DFT results

Calculations on VCr (space group Pm-3m) with PET-OMat-S (machine-learned potential) yield a unit-cell volume of 24.76 Å³, a number of atoms in the cell of 2 and a volume per atom of 12.38 Å³.
With r2SCAN meta-GGA, we obtain for CaAu4Cd2 (space group I4/mmm) a unit-cell volume of 284.2 Å³ and a number of formula units Z of 2.
Calculations on Na2KAlF6 (space group Fm-3m) with GGA-PBE yield a unit-cell volume (Z = 4) of 629.7 Å³ and a volume per atom of 15.74 Å³.
With r2SCAN meta-GGA, we obtain for Cs2Au2ICl5 (space group Pmm2) a unit-cell volume of 656.8 Å³ and a number of atoms in the cell of 20.
Calculations on Pa2VS6 (space group P2_1/c) with r²SCAN+rVV10 yield a unit-cell volume of 361.1 Å³ and a number of formula units Z of 2.
With r²SCAN+U, we obtain for strontium ferrate(VI) (space group I4_1/a) a unit-cell volume (24 atoms) of 330.0 Å³.
With r2SCAN meta-GGA, we obtain for vanadium monosulfide (space group Cmcm) a unit-cell volume (8 atoms) of 125.4 Å³.
Calculations on antifluorite rubidium sulfide (space group Fm-3m) with PBE+D3 yield a unit-cell volume (Z = 4) of 457.9 Å³ and a volume per atom of 38.16 Å³.
Calculations on La2YSe3 (space group Immm) with PET-OMAD-S (machine-learned potential) yield a unit-cell volume (Z = 2) of 308.7 Å³.
Calculations on Tm3ScTe6 (space group Fdd2) with r2SCAN meta-GGA yield a unit-cell volume (Z = 8) of 2643 Å³.
With GGA-PBEsol, we obtain for Rb4PCl (space group P-6m2) a unit-cell volume (6 atoms) of 209.3 Å³ and a volume per atom of 34.88 Å³.
Calculations on Cs4AgCa3F12 (space group Im-3m) with r2SCAN meta-GGA yield a unit-cell volume (Z = 2) of 730.8 Å³ and a volume per atom of 18.27 Å³.
With r2SCAN meta-GGA, we obtain for LaYPd2 (space group Amm2) a unit-cell volume of 191.5 Å³ and a number of formula units Z of 2.
Calculations on Y4Mg3Pt2 (space group P2/m) with r2SCAN meta-GGA yield a unit-cell volume of 228.0 Å³ and a number of atoms in the cell of 9.
With r2SCAN meta-GGA, we obtain for ZrTiN2 (space group P-6m2) a unit-cell volume of 43.27 Å³ and a number of formula units Z of 1.
Calculations on iridarsenite (iridium diarsenide) (space group P2_1/c) with r2SCAN meta-GGA yield a unit-cell volume (12 atoms) of 212.1 Å³.
Calculations on NbSeO4 (space group Pnma) with HSE06+D3 yield a unit-cell volume (Z = 8) of 667.2 Å³.
With optB88-vdW, we obtain for AgIn (space group Pm-3m) a unit-cell volume of 43.89 Å³ and a number of formula units Z of 1.
Calculations on Ge3Te2Cl6 (space group P-3) with GGA-PBEsol yield a unit-cell volume (33 atoms) of 1099 Å³.
With r2SCAN meta-GGA, we obtain for Ni2In3 (space group P-3m1) a unit-cell volume (5 atoms) of 88.00 Å³.
With CHGNet 0.3.0 (machine-learned potential), we obtain for VNbSe4 (space group Cmmm) a unit-cell volume of 270.0 Å³ and a number of formula units Z of 2.
With GGA-PBEsol, we obtain for WMoN (space group R3m) a unit-cell volume (hexagonal axes) of 106.5 Å³, a number of formula units Z of 3 and a volume per atom of 11.83 Å³.
Calculations on ordered In0.75Al0.25P (space group Pmm2) with PET-OMat-S (machine-learned potential) yield a unit-cell volume of 198.8 Å³ and a number of atoms in the cell of 8.
Calculations on Sr2SSe (space group P4/mmm) with PET-MAD-S 1.6+D3(BJ) (machine-learned potential) yield a unit-cell volume of 114.9 Å³ and a number of formula units Z of 1.